First-principles data

TiGe (Pnma, #62), (211) surface
functional: r²SCAN
surface energy γ: 1.39 J/m²

TiNb₂Rh₃ (Cmmm, #65)
functional: r²SCAN
plasma energy ħω_p: 4.53 eV
RMS Fermi velocity: 4.02 ×10⁵ m/s
ρ_0 × λ: 11.8 ×10⁻¹⁶ Ω m²
lowest Drude plasma frequency: 3.08 eV
largest principal value of ω_p: 5.10 eV
ρλ along the most favorable axis: 9.33 ×10⁻¹⁶ Ω m²

LaNi₅Cu₇ (Imm2, #44)
functional: r²SCAN
Cu 3d electron count per atom (filled states): 9.7
centroid of the occupied Cu 3d PDOS (E_F = 0): -3.03 eV

LaInS₂ (R3m, #160)
functional: HSE06
computed electronic band gap: 2.09 eV

MgIrGe (P-62m), Al substituting for Ge (next to 3 Ir and 6 Mg), 1 in 9
functional: MS-PBEl
remark: doubtful: it includes the strain energy of another functional's geometry
substitutional energy: 0.30 eV

Sc₂MgPd₄Al (R3̄m, #166)
functional: r²SCAN
remark: metallic, and in good metals electrons carry most of the heat
Pugh ratio (K/G): 3.13
v_l: 4.98 km s⁻¹
transverse speed of sound: 2.36 km s⁻¹
average sound velocity: 2.65 km s⁻¹
Debye characteristic temperature: 311 K
glass limit of κ_lat: 0.84 W m⁻¹ K⁻¹

Ba6PtAu5 (Cmmm)
functional: r²SCAN
Re(ε) at 633 nm: 0.74
imaginary dielectric function ε_2(633 nm): 6.0

YPd₃S₄ (Pm3̄n, #223)
functional: r²SCAN
yttrium 4d density of states at the Fermi energy per eV per yttrium atom: 0.025
palladium 4d density of states at the Fermi energy per eV per palladium atom: 0.51
sulfur 3p density of states at the Fermi energy per eV per sulfur atom: 0.31

Sc₆FeRh₅ (Immm, #71)
functional: r²SCAN
C44: 57.5 GPa
C55: 83.8 GPa
C66: 56.9 GPa

Ni₂RhZnN (P4/mmm, #123)
functional: r²SCAN
mean net atomic charge of Ni from Bader analysis: 0.39 e
mean net atomic charge of Rh from Bader analysis: 0.00 e
mean net atomic charge of Zn from Bader analysis: 0.39 e
mean net atomic charge of N from Bader analysis: -1.17 e

CsScTe₃O₈ (P1̄, #2)
functional: r²SCAN
computed electronic band gap: 3.53 eV

K₃Ge(OH)S₃·H₂O (P1̄, #2), O vacancy, 2i site at (0.46, 0.51, 0.21), in equilibrium with the host's decomposition products
functional: r2SCAN with HSE06 band edges
remark: further charges may be stable
defect formation energy of the +2 charge state for E_F at the valence band edge: -1.11 eV
defect formation energy of the +1 charge state for E_F at the valence band edge: 0.94 eV
defect formation energy of the 0 charge state for E_F at the valence band edge: 1.24 eV

W₂Mo₂S₅Te₃ (P3m1, #156), neutral Te vacancy (site 1 of 3), 48-atom host supercell, chemical potentials taken from the elemental phases
functional: MS1
remark: doubtful: it includes the strain energy of another functional's geometry
energy of formation: 1.86 eV

LiCaTmF6 (P42nm), F vacancy, site 4c at 0.2 0.2 0.51
functional: r2SCAN with HSE06 band edges
remark: further charges may be stable
no. of unpaired electrons for defect charge +1: 0.00
no. of unpaired electrons for defect charge 0: 1
no. of unpaired electrons for defect charge -1: 0.00

CdZnSn2As4 (I-4)
functional: the study of doping limits (r2SCAN, against HSE06's band edges)
n-type Fermi-level pinning position below the conduction band edge: -0.66 eV
p-type pinning level E_pin − E_VBM: -0.04 eV

ScHf₅N₅ (C2/m, #12)
functional: r²SCAN
ΔE_f: -1.82 eV/atom